{"compound": "C10H6Cl3NO2S", "space_group": "P-1, No. 2", "method": "r2SCAN+rVV10 shifted to the HSE06 gap", "refractive index at long wavelengths": 2.05, "electronic permittivity": 4.22, "refractive index at 589 nm": 2.56, "birefringence at long wavelengths": 0.901, "birefringence at 589 nm": 1.777, "onset of direct absorption at 1 per μm [eV]": 2.15}
{"compound": "RaNi2S4", "space_group": "P21/m", "method": "r2SCAN shifted to the HSE06 gap", "refractive index at long wavelengths": 2.83, "electronic permittivity": 7.98, "refractive index at 589 nm": 3.44, "birefringence at long wavelengths": 0.343, "birefringence at 589 nm": 0.885, "onset of direct absorption at 1 per μm [eV]": 2.18}
{"compound": "Eu(NH3)(BH4)2", "space_group": "Pnma, No. 62", "method": "r2SCAN shifted to the HSE06 gap", "refractive index at long wavelengths": 1.66, "electronic permittivity": 2.77, "refractive index at 589 nm": 1.69, "birefringence at long wavelengths": 0.007, "birefringence at 589 nm": 0.011, "Abbe number": 27}
{"compound": "K2Ce2SnSe6", "space_group": "C2/m, No. 12", "method": "r2SCAN+rVV10 shifted to the HSE06 gap", "refractive index at long wavelengths": 2.71, "electronic permittivity": 7.33, "refractive index at 589 nm": 2.69, "birefringence at long wavelengths": 0.586, "birefringence at 589 nm": 0.271, "onset of direct absorption at 1 per μm [eV]": 1.26}
{"compound": "Ag2CO3", "space_group": "P21/m", "method": "r2SCAN shifted to the HSE06 gap", "refractive index at long wavelengths": 2.01, "electronic permittivity": 4.03, "refractive index at 589 nm": 2.07, "birefringence at long wavelengths": 0.169, "birefringence at 589 nm": 0.193, "onset of direct absorption at 1 per μm [eV]": 3.39}
{"compound": "KReF5", "space_group": "C2/c", "method": "r2SCAN shifted to the HSE06 gap", "refractive index at long wavelengths": 1.47, "electronic permittivity": 2.15, "refractive index at 589 nm": 1.48, "birefringence at long wavelengths": 0.018, "birefringence at 589 nm": 0.036, "Abbe number": 34}
{"compound": "RbMn3O6", "space_group": "C2/m, No. 12", "method": "r2SCAN+U shifted to the HSE06 gap", "refractive index at long wavelengths": 2.03, "electronic permittivity": 4.10, "refractive index at 589 nm": 2.11, "birefringence at long wavelengths": 0.356, "birefringence at 589 nm": 0.421, "onset of direct absorption at 1 per μm [eV]": 2.70}
{"compound": "KPbInF6", "space_group": "Imma, No. 74", "method": "r2SCAN shifted to the HSE06 gap", "refractive index at long wavelengths": 1.55, "electronic permittivity": 2.39, "refractive index at 589 nm": 1.56, "birefringence at long wavelengths": 0.022, "birefringence at 589 nm": 0.024, "Abbe number": 44}
{"compound": "Cu2MgO4", "space_group": "Fd-3m, No. 227", "method": "r2SCAN shifted to the HSE06 gap", "refractive index at long wavelengths": 2.50, "electronic permittivity": 6.23, "refractive index at 589 nm": 2.88, "onset of direct absorption at 1 per μm [eV]": 2.50, "computed onset above band gap [eV]": 0.41, "onset of direct absorption at 10 per μm [eV]": 2.72}
{"compound": "TlAtBr2", "space_group": "R-3m, No. 166", "method": "r2SCAN+rVV10 shifted to the HSE06 gap", "refractive index at long wavelengths": 2.07, "electronic permittivity": 4.29, "refractive index at 589 nm": 2.23, "birefringence at long wavelengths": 0.650, "birefringence at 589 nm": 0.825, "onset of direct absorption at 1 per μm [eV]": 2.60}
{"compound": "SrThNb2O8", "space_group": "I-4, No. 82", "method": "r2SCAN shifted to the HSE06 gap", "refractive index at long wavelengths": 2.05, "electronic permittivity": 4.19, "refractive index at 589 nm": 2.09, "birefringence at long wavelengths": 0.063, "birefringence at 589 nm": 0.068, "Abbe number": 37}
{"compound": "FrCoFeF6", "space_group": "Imma", "method": "r2SCAN+U shifted to the HSE06 gap", "refractive index at long wavelengths": 1.57, "electronic permittivity": 2.47, "refractive index at 589 nm": 1.59, "birefringence at long wavelengths": 0.032, "birefringence at 589 nm": 0.039, "onset of direct absorption at 1 per μm [eV]": 3.90}
{"compound": "Pb2CdTeO6", "space_group": "C2/c, No. 15", "method": "r2SCAN shifted to the HSE06 gap", "refractive index at long wavelengths": 2.23, "electronic permittivity": 4.95, "refractive index at 589 nm": 2.30, "birefringence at long wavelengths": 0.014, "birefringence at 589 nm": 0.018, "Abbe number": 22}
{"compound": "HgNiPuO6", "space_group": "C2/c, No. 15", "method": "r2SCAN+U shifted to the HSE06 gap", "refractive index at long wavelengths": 2.40, "electronic permittivity": 5.74, "refractive index at 589 nm": 2.65, "birefringence at long wavelengths": 0.390, "birefringence at 589 nm": 0.499, "onset of direct absorption at 1 per μm [eV]": 2.38}
{"compound": "C20H28N4NiO14", "space_group": "P-1, No. 2", "method": "r2SCAN+rVV10 shifted to the HSE06 gap", "refractive index at long wavelengths": 1.71, "electronic permittivity": 2.93, "refractive index at 589 nm": 1.75, "birefringence at long wavelengths": 0.328, "birefringence at 589 nm": 0.362, "Abbe number": 29}
{"compound": "Rb2Pb(SeO3)2", "space_group": "R-3m", "method": "r2SCAN shifted to the HSE06 gap+SOC", "refractive index at long wavelengths": 1.85, "electronic permittivity": 3.42, "refractive index at 589 nm": 1.89, "birefringence at long wavelengths": 0.121, "birefringence at 589 nm": 0.132, "Abbe number": 26}
{"compound": "Sr4Se3S", "space_group": "P2/c, No. 13", "method": "r2SCAN+rVV10 shifted to the HSE06 gap", "refractive index at long wavelengths": 2.15, "electronic permittivity": 4.63, "refractive index at 589 nm": 2.25, "birefringence at long wavelengths": 0.001, "birefringence at 589 nm": 0.000, "Abbe number": 15}
{"compound": "NiPu2O8", "space_group": "C2/m, No. 12", "method": "r2SCAN shifted to the HSE06 gap", "refractive index at long wavelengths": 2.60, "electronic permittivity": 6.75, "refractive index at 589 nm": 2.91, "birefringence at long wavelengths": 0.867, "birefringence at 589 nm": 1.133, "onset of direct absorption at 1 per μm [eV]": 2.49}
{"compound": "C14H15N3S", "space_group": "P-1, No. 2", "method": "r2SCAN+rVV10 shifted to the HSE06 gap", "refractive index at long wavelengths": 1.86, "electronic permittivity": 3.47, "refractive index at 589 nm": 1.94, "birefringence at long wavelengths": 0.307, "birefringence at 589 nm": 0.369, "Abbe number": 14}
{"compound": "La6FeGe2S14", "space_group": "P3", "method": "r2SCAN shifted to the HSE06 gap", "refractive index at long wavelengths": 2.38, "electronic permittivity": 5.68, "refractive index at 589 nm": 2.48, "birefringence at long wavelengths": 0.027, "birefringence at 589 nm": 0.033, "onset of direct absorption at 1 per μm [eV]": 3.39}
{"compound": "SrBiCuTe3", "space_group": "P21/m, No. 11", "method": "r2SCAN shifted to the HSE06 gap+SOC", "refractive index at long wavelengths": 3.64, "electronic permittivity": 13.2, "refractive index at 589 nm": 4.34, "birefringence at long wavelengths": 0.295, "birefringence at 589 nm": 0.469, "onset of direct absorption at 1 per μm [eV]": 0.82}
{"compound": "Cs3RbK4Cl8", "space_group": "R-3m", "method": "r2SCAN+rVV10 shifted to the HSE06 gap", "refractive index at long wavelengths": 1.56, "electronic permittivity": 2.45, "refractive index at 589 nm": 1.58, "birefringence at long wavelengths": 0.002, "birefringence at 589 nm": 0.003, "Abbe number": 50}
{"compound": "PdNb2O6", "space_group": "C2/c, No. 15", "method": "r2SCAN shifted to the HSE06 gap", "refractive index at long wavelengths": 2.33, "electronic permittivity": 5.42, "refractive index at 589 nm": 2.46, "birefringence at long wavelengths": 0.260, "birefringence at 589 nm": 0.364, "Abbe number": 9.9}
{"compound": "CsLi6TaO6", "space_group": "R-3m", "method": "r2SCAN shifted to the HSE06 gap", "refractive index at long wavelengths": 1.84, "electronic permittivity": 3.39, "refractive index at 589 nm": 1.87, "birefringence at long wavelengths": 0.038, "birefringence at 589 nm": 0.040, "Abbe number": 43}